Calculated properties

formula; space group; system; measured; theory; remark; result
Cu3TaTe2Se2; Cmm2, no. 35; -; -; r2SCAN+rVV10; -; "Cu 3d orbital occupancy per atom 9.7; VBM-referenced center of mass of the occupied Cu 3d partial DOS -2.52 eV; Ta 5d orbital occupancy per atom 4.1; VBM-referenced center of mass of the occupied Ta 5d partial DOS -3.09 eV; Te 5s orbital occupancy per atom 1.8; VBM-referenced center of mass of the occupied Te 5s partial DOS -11.40 eV"
Ba12Ag6Zn; Im-3; -; -; DFT-r2SCAN; -; "spontaneous magnetization 0.032 T; spin polarisation at the Fermi level -1 %"
La2Ag3AuGa4; P-4m2, no. 115; -; -; DFT-r2SCAN; -; "electric field gradient (EFG) V_zz at lanthanum nuclei 3.92 ×10²¹ V/m²; η_Q(La) 0.06; abs(C_Q) for La 19.5 MHz; highest La NQR frequency 4.18 MHz"
SiO2; P6322; +1.12% shear strain between [11-20] and [1-100]; "unstrained SiO2 (quartz): refractive index 1.544 (at 589 nm, single tabulated index); unstrained SiO2 (α-quartz, P3121): exciton binding energy 0.6 eV (single crystal, approximate, absorption edge minus first exciton peak)"; G0W0+BSE; -; "ground-state direct-exciton binding energy 1.472 eV; BSE refractive index at 589 nm 1.488"
Zn2Fe2OTe3; P-4m2, no. 115; -; -; DFT-r2SCAN; -; "G 20.4 GPa; elastic modulus 54.8 GPa; lateral contraction ratio ν 0.35; mass density 5.81 g/cm3; inverse volume compressibility 58.9 GPa; elastic anisotropy index Aᵁ 0.24"
TlZnPO4; P21, no. 4; -; -; DFT-r2SCAN; -; "closest P–O contact distance 1.54 Å; closest Zn–O contact distance 1.93 Å; closest Tl–O contact distance 2.75 Å"
YRhPdZn; F-43m; (110) surface, 6.8 Å film; -; r2SCAN+D3(BJ)-ATM; -; surface energy σ 1.40 J/m^2
melt-quenched amorphous Ta2O5-TiO2-HfO2 (molar ratio 43.9:40.3:15.8); -; -; -; r2SCAN+rVV10; "a learned potential made the glass; this method failed its lab check; its conductivities tend to be low"; κ_AF at 600 K 0.870 W/m·K
WMo3Se4S4; P3m1, no. 156; -; -; r2SCAN+rVV10; -; "hull distance 29 meV/atom; E_coh 4.95 eV atom⁻¹; mass density 6.56 g/cm3; energy of formation including the spin-orbit interaction -0.818 eV atom⁻¹"
TlAgScCl5; C2/c, no. 15; -; -; r2SCAN+rVV10; -; "hull distance 37 meV/atom; E_coh 3.75 eV atom⁻¹; mass density 4.26 g/cm3; energy of formation including the spin-orbit interaction -1.687 eV atom⁻¹"
Sr2NiO4; Pbam, no. 55; (021)-oriented surface, ISPIN = 1; -; DFT-r2SCAN; perhaps lowered by a distortion; surface energy σ 0.74 J/m^2
HgGaAlS3Se; P1; -; -; DFT-r2SCAN; -; volume 23.6 Å3/atom
Rb3SrNi2F9; P-3m1; -; -; DFT-HSE06; -; magnitude of the largest Ni magnetic moment within atomic spheres 1.75 Bohr magnetons
BiBr3; P21/c, no. 14; -; -; rev-vdW-DF2; -; electron band mass 0.60 mₑ
RuSi4P4; P1, no. 1; -; -; DFT-r2SCAN; signs depend on the cell's orientation; "second-order non-linear optical coefficient d22 -20.3 pm/V; second-order non-linear optical coefficient d11 -17.2 pm/V; second-order non-linear optical coefficient d32 -9.24 pm/V; second-order non-linear optical coefficient d33 -8.04 pm/V; second-order non-linear optical coefficient d14 -7.49 pm/V; second-order non-linear optical coefficient d13 5.14 pm/V"
2H-CrS2; P63/mmc, no. 194; -; -; r2SCAN+rVV10; -; volume 16.4 Å3/atom
SnSb4Se7; P-3m1, no. 164; -; -; r2SCAN+rVV10; -; "B/G 1.61; P-wave velocity V_P 3.39 km s⁻¹; S-wave velocity V_S 1.97 km s⁻¹; Debye sound velocity v_D 2.19 km s⁻¹; characteristic Debye temperature Θ 217 K; minimum phonon thermal conductivity 0.45 W/m·K"
TiV2Mo5; I4/mmm; -; -; DFT-r2SCAN; -; average interband dielectric loss factor ε″ over the 800–2500 nm band 39
Cd2Te3I2Br2; P-3m1, no. 164; -; -; r2SCAN+rVV10; -; "mass density 5.67 g/cm3; decomposition energy (negative if stable) 46 meV/atom; E_coh 2.32 eV atom⁻¹"
CuMgHgAlTe4; I-4; -; -; r2SCAN with spin-orbit coupling; -; "split-off energy Δ_0 at the VBM in r²SCAN 0.509 eV; valence-band-edge spin splitting calculated with r²SCAN 0.000 meV; linear-in-k spin-splitting parameter of the valence band edge from r²SCAN 0.04 eV Å; Rashba contribution to the spin texture at the valence band edge (r2SCAN) 0.00 %; r2SCAN spin splitting at the conduction band minimum 0.000 meV"
Gd2SiO5; C2/c; -; -; DFT-r2SCAN; -; bulk modulus 86 GPa
Cs2TeBr3Cl3; Cm, no. 8; -; -; HSE12; -; lowest zone-centre optic mode frequency (negative when imaginary) 18.23 cm⁻¹
LiTaI6; R-3; -; -; r2SCAN+rVV10; -; "mass density 5.64 g/cm3; decomposition energy (negative if stable) 37 meV/atom; E_coh 3.04 eV atom⁻¹"
Ag3GeP7; P21/m; at 600 K; -; DFT-r2SCAN; -; "Λ_median of heat-carrying phonons 24 nm; κ-weighted median phonon speed 2.5 km s⁻¹; thermal-conductivity-weighted median phonon lifetime 9.7 ps"